First-principles data

r²SCAN run on SnRuCoNb (F-43m) finished: volume per atom = 16 Å³ per atom
PET-MAD-S 1.6 (machine-learned potential) run on LaHfP2 (R-3m) finished: volume per atom = 22 Å³ per atom
SCAN run on MoVSiC3 (P3m1) finished: volume per atom = 11 Å³ per atom
optB86b-vdW run on Zr3S3Se2Te (P3m1) finished: volume per atom = 24 Å³ per atom
r2SCAN+rVV10 run on HgTcO4F (C2/m) finished: volume per atom = 18 Å³ per atom
GGA-PBEsol run on ordered In0.5Al0.5Se (C2/c) finished: volume per atom = 25 Å³ per atom
GGA-PBEsol run on Ti21Sc6C26 (Fm-3m) finished: volume per atom = 11 Å³ per atom
r2SCAN+rVV10 run on ordered Mg0.75Hg0.25Se (P-43m) finished: volume per atom = 27 Å³ per atom